Simulation summary

## Hf2N6TiZr3 in C2/m
r²SCAN results
number of electrons in occupied 2p states per N atom: 4.2
occupied N 2p band center relative to the Fermi level: -5.50 eV

## AgCl6KNi in P312
HSE results
largest unsigned sphere-projected magnetic moment among nickel sites: 1.69 Bohr magnetons
largest unsigned sphere-projected magnetic moment among silver sites: 0.63 Bohr magnetons
largest unsigned sphere-projected magnetic moment among chlorine sites: 0.23 Bohr magnetons

## AsFeNi in P4/nmm, double counting: fixed, bands: r2scan, kelvin: 600
r2SCAN+DMFT at 600 K with a fixed double counting results
smaller of the magnetic-ion shares of the valence and conduction band edge states in DMFT, taken as 0 when no gap exists or a wide band sets it: 0.00 %

## Ir6RhW5 in Immm
r²SCAN results
absorptive part of the interband relative permittivity at 0.5 eV: 114
absorptive part of the interband relative permittivity at 0.75 eV: 89
absorptive part of the interband relative permittivity at 1 eV: 67
absorptive part of the interband relative permittivity at 1.25 eV: 47
absorptive part of the interband relative permittivity at 1.5 eV: 43
absorptive part of the interband relative permittivity at 2 eV: 37

## Cr12Al17 in I-43m
r²SCAN results
remark: With all its spins parallel, the crystal lies 166 meV per spin above this order in r2SCAN, which is far less than in the model. So its spins don't follow the model, and none of these values can be relied on
Curie-Weiss temperature θCW: -2300 K

## Ge2Mn3SiTi3 in P-62m
r²SCAN results
net spin moment: 0.85 Bohr magnetons per atom

## RbLi7Si2O8 in C2/m
r²SCAN results
electron band mass: 0.58 m_0

## Sc3TeS in P21/m
r²SCAN results
bandwidth of hyperbolic dispersion: 0.00 eV
average interband ε₂ between 800 and 2500 nm: 26

## Ag6BaZn2 in P4/mmm
r²SCAN results
absorption cross section per unit volume of a small sphere in water from 400 to 700 nm: 28 μm²/μm³
absorption cross section per unit volume of a small sphere in water from 700 to 1350 nm: 2.9 μm²/μm³

## Co4FeNi3 in Im-3m
SevenNet-l3i5 (machine-learned potential) results
formation energy from the elements: 0.11 eV per atom

## CoNiPt in Imm2
EAM (force field) results
cell volume per atom: 12.0 Å³/atom

## AgB2HfO6 in C2/c
r²SCAN results
cell volume per atom: 10.9 Å³/atom

## tetragonal europium(III) vanadate in I4_1/amd
GGA-PBEsol results
spin moment at the Eu site: 5.97 Bohr magnetons

## LaHgO2Cl in P21/m
r²SCAN results
Vzz(La): -17.7 ×10²¹ V/m²
asymmetry parameter of the electric field gradient at La: 0.10
magnitude of CQ(La): 88.4 MHz
highest zero-field quadrupole resonance frequency of the La nuclei: 18.9 MHz
Vzz(Cl): 3.26 ×10²¹ V/m²
asymmetry parameter of the electric field gradient at Cl: 0.65

## AsGa5N2P2 in R3m, on the lattice of Al5N2P2As
r²SCAN results
wavenumber of the lowest-lying optical phonon at the Brillouin zone centre (negative if imaginary): 53.20 cm⁻¹

## Sr5Au5Zn2 in C2/m
r²SCAN results
absorptive part of the interband relative permittivity at 0.5 eV: 70
absorptive part of the interband relative permittivity at 0.75 eV: 46
absorptive part of the interband relative permittivity at 1 eV: 34
absorptive part of the interband relative permittivity at 1.25 eV: 23
absorptive part of the interband relative permittivity at 1.5 eV: 16
absorptive part of the interband relative permittivity at 2 eV: 8.6

## Li2Cu4AlSi in P4/mmm
r²SCAN results
net spin moment: 0.00 Bohr magnetons per atom

## ZnCoPdO4 in Imma
r²SCAN results
net spin moment: 0.00 Bohr magnetons per atom

## Cr3Ta7O19 in Pm
r²SCAN results
cell volume per atom: 11.9 Å³/atom

## CsRb(SeH)2 in Pm
r2SCAN+rVV10 results
number of electrons in occupied 4p states per Se atom: 4.9
mean energy of the filled selenium 4p states measured from the valence band edge: -1.17 eV

## CoCuPd in P4/nmm
r²SCAN results
plasma energy ħω_p: 5.57 eV
root mean square (RMS) electron velocity on the Fermi surface: 4.68 ×10⁵ m/s
bulk resistivity × electron mean free path: 10.3 ×10⁻¹⁶ Ω m²
ωp,min: 5.56 eV
maximum plasma frequency: 5.60 eV
resistivity–mean free path product along the best axis: 9.75 ×10⁻¹⁶ Ω m²

## Cd3S2Se in Fdd2, Se_i
r2SCAN+rVV10 with HSE06 band edges results
zero-phonon line for electron capture in charge state +1: 1.37 eV
Franck–Condon relaxation energy on electron trapping by the +1 charge state: 0.36 eV
average phonon energy for electron capture in charge state +1: 25 meV
configuration-coordinate crossing-point barrier for electron capture by the +1 charge state: 0.70 eV
emission maximum assuming radiative electron capture by a center of charge +1: 1.01 eV
emission linewidth at 300 K for electron capture by the +1 charge state: 0.33 eV

## hafnium(IV) sulfide (HfS2) in P2_1/m, at 300 K
r²SCAN results
50% quantile of the κL-weighted phonon frequency distribution: 58 cm⁻¹
90% quantile of the κL-weighted phonon frequency distribution: 112 cm⁻¹

## TlLuSe2 in R-3m
r2SCAN+rVV10 results
computed smallest direct band-gap energy Eg,dir: 2.30 eV
computed SOC-corrected band gap: 1.02 eV